At the r²SCAN level, W6Co6C (space group Fd-3m) (remark: without LO-TO splitting) shows a top optical phonon of 636 cm-1.